First-principles data

crystal & symmetry & functional & remark & result \\
\hline
Ta₂NbW₉ & Immm, No. 71 & r2SCAN+SOC & - & unit cell volume (Z = 2) 391.7 Å³ \\
TlCu₂Bi & Pmmn, No. 59 & HSEsol & - & unit cell volume (8 atoms) 160.7 Å³ \\
Cu2CdHfO4 & C2/m & MACE-MPA-0 (machine-learned potential) & - & unit cell volume (Z = 2) 236.5 Å³; volume per atom 14.78 Å³ \\
MoGa₆ & Fm-3m, No. 225 & SCAN+rVV10 & - & unit cell volume 463.9 Å³; number of formula units Z 4 \\
Zr₆TiV₃Ag₂ & Cmmm, No. 65 & r²SCAN & doubtful & unit cell volume 951.2 Å³; number of atoms in the cell 48 \\
PbSiC2 & P3m1 & PET-MAD-S 1.6+D3(BJ) (machine-learned potential) & - & unit cell volume 56.30 Å³; number of atoms in the cell 4; volume per atom 14.07 Å³ \\
Ce2TeS & P4/mmm & PET-OMat-S (machine-learned potential) & - & unit cell volume 113.6 Å³; number of atoms in the cell 4 \\
MoO3 & P6322 & MACE-MPA-0 (machine-learned potential) & - & unit cell volume 97.99 Å³; number of formula units Z 2 \\
chalcopyrite zinc tin antimonide & - & PBE0 & - & unit cell volume (Z = 4) 505.0 Å³ \\
Ge₃Pb₂C₃ & Fmm2, No. 42 & GGA-PBEsol & - & unit cell volume 555.1 Å³; number of formula units Z 4; volume per atom 17.35 Å³ \\
BaAg₂SnS₄ & I222, No. 23 & MACE-MPA-0 (machine-learned potential) & - & unit cell volume (16 atoms) 416.1 Å³; volume per atom 26.00 Å³ \\
Li₂BeSi & F-43m, No. 216 & r²SCAN & - & unit cell volume 187.2 Å³; number of atoms in the cell 16; volume per atom 11.70 Å³ \\
BeCdSe₂ & Pmn2₁, No. 31 & PET-MAD-S 1.6 (machine-learned potential) & - & unit cell volume 178.0 Å³; number of atoms in the cell 8 \\
ZrPbH₃ & Cmcm, No. 63 & GGA-PBE & - & unit cell volume 260.7 Å³; number of formula units Z 4 \\
NbNiSi & P4/nmm, No. 129 & MACE-MPA-0 (machine-learned potential) & - & unit cell volume (Z = 2) 82.50 Å³ \\
Sc₁₃Ru₇IrPt₆Si & P1, No. 1 & r²SCAN & - & unit cell volume 459.8 Å³; number of formula units Z 1 \\
Rh₃NiB₂ & C2/m, No. 12 & GGA-PBEsol & - & unit cell volume (24 atoms) 266.4 Å³ \\
Ta₃NbAs₄O₂₀ & Pm, No. 6 & GGA-PBE & - & unit cell volume 456.5 Å³; number of formula units Z 1 \\
HfNbFe₄Sn₂ & P4/mmm, No. 123 & r²SCAN & - & unit cell volume (Z = 1) 122.0 Å³ \\
ruthenium metal & - & GGA-PBEsol & - & unit cell volume (2 atoms) 26.60 Å³; volume per atom 13.30 Å³ \\
UTc₂Si₂ & I4/mmm, No. 139 & r²SCAN & - & unit cell volume (10 atoms) 170.2 Å³ \\
Ti₆SnSb₂ & P-62m, No. 189 & GGA-PBEsol & - & unit cell volume (9 atoms) 166.4 Å³ \\
Y₃Ru₂Au & P4/mmm, No. 123 & vdW-DF3-opt1 & - & unit cell volume 121.2 Å³; number of formula units Z 1 \\
Au₃Cd & Fm-3m, No. 225 & r²SCAN & - & unit cell volume (16 atoms) 291.7 Å³ \\